DFT results

When an atomically thin sheet of PtNiSe2 (two layers, turned 180°, Se over Pt) is calculated with PBE+D3(BJ), the density of states within about 0.2 eV of the Fermi level is 0.598 states/eV per atom and the binding energy of the two layers is 0.724 J/m². When Sr2SnRuO6 (P4/mmm) is calculated with r2SCAN meta-GGA, the density of states within about 0.2 eV of the Fermi level is 0.205 states/eV per atom, the spin polarisation near the Fermi level is -87.47 % and the largest spin moment on one atom is 1.506 μB.